Calculated properties

IrCr2B6 in Cmcm, no. 63 by r2SCAN -> compression modulus 300 GPa
Al5Ga3Ca2 in P-4m2, no. 115 by r2SCAN -> compression modulus 62 GPa
RbCa2Nb3O10 in P4/mmm by r2SCAN shifted to the HSE06 gap -> n(0) 2.02, high-frequency relative permittivity 4.08, index of refraction n for 589 nm light 2.07, long-wavelength refractive-index anisotropy 0.049, optical birefringence at 589 nm 0.045, ν_d 26
NaH2N in P-42_1m, no. 113 by HSE06+D3(BJ) -> ΔH_f -0.45 eV per atom [measured: NaH2N (Fddd): formation enthalpy = -123.84 kJ/mol (298 K)]